Co3Pd (#194); r2SCAN meta-GGA; stiffness matrix element C11 296 GPa; stiffness matrix element C12 174 GPa; stiffness matrix element C13 129 GPa; stiffness matrix element C33 388 GPa; stiffness matrix element C44 80.9 GPa
SrVO2(PO4) (P21/c); r2SCAN meta-GGA; stiffness matrix element C46 -3.2 GPa
CF3Sc3 (#148); r²SCAN+rVV10; stiffness matrix element C15 0.2 GPa
GeNiTm (#62); r2SCAN meta-GGA; stiffness matrix element C11 196 GPa; stiffness matrix element C12 57.6 GPa; stiffness matrix element C13 72.7 GPa; stiffness matrix element C22 231 GPa; stiffness matrix element C23 107 GPa; stiffness matrix element C33 201 GPa